DFT results

La2ScAlS6 (P2_1/c) by DFT-r2SCAN -> average second-order on-site IFC of La atoms 111 N/m, average second-order on-site IFC of Sc atoms 138 N/m, average second-order on-site IFC of Al atoms 111 N/m, average second-order on-site IFC of S atoms 109 N/m
NbTaW2Si2 (Fmm2) by DFT-HSE06 (remark: without LO-TO splitting) -> top zone-centre optical mode 477 cm-1
PtSO4 (C2/c) by DFT-r2SCAN -> modulus of elasticity in shear 13 GPa, Young's modulus 32 GPa
Cs4Mg3H10 (Cmce), hole carriers by HSE06 with spin–orbit coupling -> Seebeck coefficient (1e+18 cm⁻³ doping, 600 K) 733 uV/K, Seebeck coefficient (1e+19 cm⁻³ doping, 600 K) 535 uV/K, Seebeck coefficient (1e+20 cm⁻³ doping, 600 K) 338 uV/K, Seebeck coefficient (1e+21 cm⁻³ doping, 600 K) 145 uV/K